Calculated properties

At the MACE-MPA-0 (machine-learned potential) level, MnCo2NiB4 [Pm] shows a unit cell volume (8 atoms) of 63.16 Å³.